Sr8NiIn2 (space group C2/m) by r²SCAN => energy above hull 99 meV/atom, cohesive energy 2.32 eV/atom, states at Fermi level 0.62 per eV per atom, unenhanced Sommerfeld coefficient 16.1 mJ/(mol K²), density 3.39 g/cm³
W5Mo4 (space group P-3m1) by PBEsol+DMFT => electronic heat capacity coefficient γ 11.106 mJ/(mol K²)
MoBaSe3 (space group P63/mmc), at 1 GPa by PBEsol+DMFT => electronic heat capacity coefficient γ 55.10 mJ/(mol K²)
GaZn2PtCa (space group Imm2) by r²SCAN => energy above hull 90 meV/atom, cohesive energy 3.26 eV/atom, states at Fermi level 0.45 per eV per atom, unenhanced Sommerfeld coefficient 5.30 mJ/(mol K²), density 7.86 g/cm³, formation energy with spin-orbit coupling -0.544 eV/atom
Nb3InTe3 (space group P21/m) by r2SCAN+rVV10 => energy above hull 65 meV/atom, cohesive energy 4.75 eV/atom, states at Fermi level 0.39 per eV per atom, unenhanced Sommerfeld coefficient 6.44 mJ/(mol K²), density 7.33 g/cm³, formation energy with spin-orbit coupling -0.389 eV/atom
FeWMg2 (space group P4/nmm) by PET-OMat, harmonic, on a structure that the potential relaxed and DFT didn't => ratio of the lowest phonon gap's upper edge to its lower (1 if there is no gap) by a learned potential 1, zero-point energy by a learned potential 30.6 meV per atom, vibrational entropy at 298 K by a learned potential 131.6 J/(mol K)
Sr2Rh3PdGe4 (space group P-4m2) by r²SCAN => energy above hull 97 meV/atom, cohesive energy 4.68 eV/atom, states at Fermi level 0.74 per eV per atom, unenhanced Sommerfeld coefficient 17.4 mJ/(mol K²), density 7.70 g/cm³
Sn7Pd4Ca3 (space group C2/m) by r²SCAN => energy above hull 48 meV/atom, cohesive energy 3.87 eV/atom, states at Fermi level 0.41 per eV per atom, unenhanced Sommerfeld coefficient 13.7 mJ/(mol K²), density 7.14 g/cm³, formation energy with spin-orbit coupling -0.616 eV/atom